Q: What does r2SCAN+rVV10 give for P42/mnm MoO2(101) on F-43m GaP(110) (remark: this method failed a lab check: work of separation)?
A: The work of separation is 0.981 J/m².